* monoclinic Ba6RhN2Cl3 (space group C2/m, #12): HSE06 calculated energy gap 1.88 eV
* monoclinic TaSe3(001)/cubic Lu2O3(100) interface: r2SCAN+rVV10 (remark: this method failed a lab check: work of separation) work of separation 1.03 J/m2
* VS3 (space group P21/m): HSE06 size of the largest magnetic moment inside any vanadium atomic sphere 1.17 μB, size of the largest magnetic moment inside any sulfur atomic sphere 0.24 μB
* orthorhombic YAuSe2 (space group Pmn2_1, #31): r2SCAN+rVV10 and r2SCAN centre wavenumber of the strongest Raman band 125 cm^-1, area % of the strongest Raman peak 23, scattering efficiency per unit path length and solid angle of the strongest Raman peak 1800 ×10⁻⁹ per cm per sr, Raman scattering efficiency dS/dΩ summed over all modes 8000 ×10⁻⁹ per cm per sr, mean ε_∞ 8.52
* X2 phase Y2SiO5, T = 600 K: r2SCAN lattice contribution to the thermal conductivity 2.2 W m-1 K-1, lattice thermal conductivity without isotope scattering 2.2 W m-1 K-1, lattice thermal conductivity κ_L for 100 nm grains 1.9 W m-1 K-1, thermal diffusivity due to phonons 0.78 mm²/s, constant-volume heat capacity 2.78 MJ/(m³ K), C_v-weighted anharmonic phonon linewidth as % of frequency 3.8
* perovskite SrGeO3: Boltzmann equation in the hybrid HSE06 fractional contribution of the wave-like channel to κ_ph at T = 300 K (BTE, HSE06 force constants) 7.01 %, ratio of largest to smallest principal lattice thermal conductivity at 300 K from the phonon Boltzmann equation at the HSE06 level 1.00, smallest eigenvalue of κ_lat (HSE06, phonon BTE, T = 300 K) 8.69 W m-1 K-1, HSE06-BTE average phonon linewidth normalized by frequency at 300 K 3.28 %, κ_l,avg (HSE06, T = 300 K) 8.7 W m-1 K-1
* cubic Fe(111)/rhombohedral MgAl2Se4(0001) interface: r2SCAN+rVV10 shortest nearest-neighbor distance across the interface 2.48 angstrom, interface dipole (ID) 0.282 eV
* monoclinic Pd3Pt4Al2 (space group C2/m, #12): r2SCAN average net Bader charge per Pd atom -0.27 e, average net Bader charge per Pt atom -0.83 e, average net Bader charge per Al atom 2.06 e
* triclinic Ca4TiN4 (space group P-1, #2), O atom occupying a N lattice site (O_N), site multiplicity 2, Wyckoff letter i, coordinates 0.12, 0.17, 0.57: r2SCAN with HSE06 band edges number of unpaired spins in charge state +1 0.00, number of unpaired spins in charge state 0 1
* orthorhombic MgCd2O3 (space group Cmc2_1, #36): r2SCAN Froehlich coupling parameter of the electron polaron 0.870, E_b (electron polaron) 53 meV, electron effective mass including polaronic renormalisation 0.27 m0, hole Fröhlich parameter α_h 2.70, binding energy E_pol of a hole polaron 169 meV, polaron-renormalized hole effective mass 4.9 m0
* hexagonal BaPbSe2 (space group P6_3/mmc, #194): PBEsol compression modulus 45 GPa
* tetragonal Nb3Ga2 (space group P4/mbm, #127): r2SCAN density ρ 8.30 g/cm^3, energy above the convex hull of competing phases -34 meV per atom, energy of cohesion 5.44 eV/atom, D(E_F) 0.37 per eV per atom
* tetragonal Mg2TeF2 (space group I4/mmm, #139): PET-MAD-S 1.6 (machine-learned potential) E_form -2.44 eV/atom
* ScNi4Au (space group F-43m), neutral Ni-on-Au antisite, 24-atom cell: HISS DOS within ~0.4 eV of E_F 0.304 states/eV per atom, spin polarization near the Fermi level -16.88 %, M_tot per cell 8.995 μB, largest local spin magnetic moment μ_spin 1.064 μB
* Nb5Ni4As4 (space group I4/m): r2SCAN DOS at the Fermi level 0.48 per eV per atom
* Ag2PS3 (space group P21/c): HSE06 calculated energy gap 2.99 eV